Calculated properties

We ran r2SCAN on hexagonal La3WO6Cl3 in P6_3/m, #176 and found that its vibrational free energy (50 K) is 53 meV/atom, its vibrational free energy (100 K) is 51 meV/atom, its vibrational free energy (200 K) is 38 meV/atom, its vibrational free energy (298 K) is 16 meV/atom, its vibrational free energy (600 K) is -88 meV/atom and its vibrational free energy (1000 K) is -283 meV/atom.

We ran r2SCAN on orthorhombic magnesium orthosilicate in Fddd, #70 and found that its vibrational free energy (50 K) is 84 meV/atom, its vibrational free energy (100 K) is 83 meV/atom, its vibrational free energy (200 K) is 76 meV/atom, its vibrational free energy (298 K) is 63 meV/atom, its vibrational free energy (600 K) is -9 meV/atom and its vibrational free energy (1000 K) is -158 meV/atom.

When orthorhombic yttrium(III) selenide in Fddd, #70 is calculated with r2SCAN+rVV10, the vibrational free energy (50 K) is 26 meV/atom, the vibrational free energy (100 K) is 21 meV/atom, the vibrational free energy (200 K) is -1 meV/atom, the vibrational free energy (298 K) is -34 meV/atom, the vibrational free energy (600 K) is -180 meV/atom and the vibrational free energy (1000 K) is -433 meV/atom.

We ran r2SCAN on monazite-type calcium sulfate in P2_1/c, #14 and found that its vibrational free energy (50 K) is 91 meV/atom, its vibrational free energy (100 K) is 89 meV/atom, its vibrational free energy (200 K) is 81 meV/atom, its vibrational free energy (298 K) is 65 meV/atom, its vibrational free energy (600 K) is -12 meV/atom and its vibrational free energy (1000 K) is -167 meV/atom.